Computed values

formula & symmetry & case & functional & remark & substitutional energy [eV] \\
\hline
NiMgCaGe2 & No. 119 & substitutional scandium impurity at the calcium site (ScCa), 1 in 5 & WC & doubtful: it includes the strain energy of another functional's geometry & 0.0 \\
CdHg3Te4 & P-4m2 & Au substituting for Hg (site 2 of 2), 1 in 12 & PBEsol & - & 0.6 \\
Zn6STe5 & No. 6 & substitutional mercury impurity at the zinc site (HgZn) (site 5 of 6), 1 in 12 & r2SCAN & - & 1.0 \\
A15 V3Ge & Pm-3n & Cr substituting for Ge, 1 in 8 & PBEsol & - & 1.2 \\
Sc5Si3 & P63/mcm & Cu substituting for Si, 1 in 12 & PBEsol & - & 2.1 \\
D03 Fe3Ge & - & substitutional gallium impurity at the iron site (GaFe) (next to 8 Fe), 1 in 24 & r2SCAN & - & 0.7 \\
Ag3PS4 & Pmn21 & C substituting for P, 1 in 4 & r²SCAN+SOC & - & 3.3 \\
ZnLaMg2P3 & No. 194 & substitutional antimony impurity at the phosphorus site (SbP) (3-fold site), 1 in 18 & PBEsol & - & 0.9 \\
In9Y2Ca & No. 123 & substitutional silver impurity at the indium site (AgIn) (site 1 of 4), 1 in 18 & PBEsol & - & 0.2 \\
D03 trimanganese silicide & - & substitutional iron impurity at the silicon site (FeSi), 1 in 8 & r2SCAN & doubtful: the cells may be in different spin or electronic states, so their differences needn't come from the stated change & -0.9 \\
Y6AsSe5 & No. 12 & substitutional nitrogen impurity at the selenium site (NSe) (site 2 of 3), 1 in 15 & PBEsol & - & 0.6 \\
In6P2AsSb3 & No. 6 & substitutional tellurium impurity at the antimony site (TeSb) (site 3 of 3), 1 in 6 & r2SCAN & doubtful & 0.0 \\